Crystal & Symmetry & Case & Functional & Remark & Result \\
\hline
monoclinic Sr$_3$P$_3$N$_7$ & P2/c, no. 13 & electron carriers & r2SCAN with spin–orbit coupling & - & largest ratio of power factor to scattering time at room temperature 13 ×10¹⁰ W/(m K² s); largest ratio of power factor to scattering time at 600 K 21 ×10¹⁰ W/(m K² s); largest ratio of power factor to scattering time at 900 K 25 ×10¹⁰ W/(m K² s) \\
rhombohedral PrSI & R-3m, no. 166 & - & DFT-HSE06 & 4f levels left out & theoretical minimum direct band gap 3.60 eV; theoretical electronic band gap E$_g$ with SOC included 3.18 eV; theoretical smallest same-k valence-to-conduction gap with SOC 3.50 eV \\
cubic TlKCs$_2$F$_6$ & Fm-3m, no. 225 & - & DFT-r2SCAN & - & elastic constant C$_{11}$ 72.9 GPa; elastic constant C$_{12}$ 16.6 GPa; elastic constant C$_{44}$ 10.7 GPa \\
TaAl & I41/amd & - & DFT-r2SCAN & - & lattice parameter a 3.929 Å; c lattice constant 8.627 Å \\
monoclinic Sm$_2$OS$_2$ & P2$_1$/c, no. 14 & calculated at 300 K & DFT-r2SCAN & - & cubic-to-harmonic force ratio in percent at classical thermal displacements 16; four-phonon percentage of the total scattering rate of heat-carrying phonons 4; wave-like tunneling share of κ$_L$ in percent 6 \\
rhombohedral Sn$_2$Hf$_5$C$_3$ & R-3m, no. 166 & - & DFT-r2SCAN & - & Im ε$_{inter}$ at ħω = 0.5 eV 35; Im ε$_{inter}$ at ħω = 0.75 eV 29; Im ε$_{inter}$ at ħω = 1 eV 23; Im ε$_{inter}$ at ħω = 1.25 eV 22; Im ε$_{inter}$ at ħω = 1.5 eV 19; Im ε$_{inter}$ at ħω = 2 eV 17 \\
HfSiO4 & I41/amd & holes & HSE06 with spin–orbit coupling & - & largest ratio of power factor to scattering time at room temperature 11 ×10¹⁰ W/(m K² s); largest ratio of power factor to scattering time at 600 K 38 ×10¹⁰ W/(m K² s); largest ratio of power factor to scattering time at 900 K 61 ×10¹⁰ W/(m K² s) \\
monoclinic C$_{16}$H$_{12}$N$_2$ & P2$_1$/c, no. 14 & - & r2SCAN+rVV10 & - & electric field gradient V$_{zz}$ at N -9.06 ×10²¹ V/m²; EFG asymmetry (N) 0.16; absolute value of the nuclear quadrupole coupling constant of nitrogen 4.48 MHz; highest nuclear quadrupole resonance frequency of nitrogen 3.54 MHz \\